When the (110) facet of Fe₂Co₃Al (Cmmm) is calculated with r²SCAN, the surface energy is 2.81 J/m². When the (0001) facet of LaNiSb (P6₃/mmc) (terminated by half a plane of La, with NiSb beneath) is calculated with r²SCAN, the surface energy is 1.25 J/m². When the (211) facet of Fe₃NiSi (P2₁3) is calculated with r²SCAN, the surface energy is 2.31 J/m². When the (120) facet of MgCd₃S₄ (Pmn2₁) is calculated with r²SCAN, the surface energy is 0.48 J/m². When the (110) facet of Re₃Si₄Te₃ (Im-3m) is calculated with r2SCAN+rVV10 (remark: may be polar), the surface energy is 1.13 J/m². When the (110) facet of CsCl-type KF (11.2 Å slab) is calculated with PET-MAD-S 1.6 (machine-learned potential), the surface energy is 0.39 J/m². We ran r2SCAN+rVV10 on the (100) facet of Ge₄SiSe₆ (Cc) and found that its surface energy is 0.29 J/m². We ran r²SCAN on the (10-12) surface of Zn3BeAl8O16 (P63mc) (remark: may be polar) and found that its surface energy is 1.96 J/m². When the (01-12) facet of Hg₃UO₆ (R-3) is calculated with r²SCAN, the surface energy is 0.30 J/m². When the (110) surface of V3Mo2Rh (P4/mmm) (6.4 Å film) is calculated with r2SCAN+SOC (remark: doubtful: it includes the strain energy of another functional's geometry), the surface energy is 2.79 J/m². We ran r2SCAN+U on the (111) facet of CrVO4-type FePO₄ (terminated by half a plane of Fe, with O beneath) and found that its surface energy is 0.89 J/m². We ran r2SCAN+rVV10 on the (100) facet of Na₂PdBr₆ (P2₁/c) and found that its surface energy is 0.22 J/m². When the (310) facet of Tb₂MnVO₈ (I-4m2) is calculated with r²SCAN, the surface energy is 0.80 J/m². When the (112) facet of MgHg₂ (P4/nmm) is calculated with r²SCAN, the surface energy is 0.40 J/m². We ran r²SCAN on the (010) surface of Zr2NbAl (Cmcm) and found that its surface energy is 1.99 J/m². We ran r2SCAN+rVV10 on the (01-11) facet of Co₂Rh (P-3m1) and found that its surface energy is 2.34 J/m². When the (100) facet of rock salt ScSb is calculated with r²SCAN, the surface energy is 0.59 J/m². We ran r²SCAN on the (10-1) facet of Mg₈Cd₁₅GeS₂₄ (P1) and found that its surface energy is 0.44 J/m². When the (110) facet of Pt₃Au (Pmmm) (4.6 Å slab) is calculated with SevenNet-0 (machine-learned potential), the surface energy is 1.30 J/m². When the (011) facet of Na₇Ge₃Se₇ (P-1) is calculated with r2SCAN+rVV10, the surface energy is 0.36 J/m². When the (010) surface of Sc5Sb4Te (Immm) is calculated with r2SCAN+rVV10, the surface energy is 0.69 J/m². When the (100) surface of LiSrBi (Pnma) is calculated with r2SCAN+rVV10, the surface energy is 0.78 J/m². When the (001) surface of Pd8InSn2 (Immm) (18.2 Å film) is calculated with r²SCAN, the surface energy is 1.40 J/m². We ran r²SCAN on the (100) facet of HfZr₂Si (P4₂/n) and found that its surface energy is 1.95 J/m².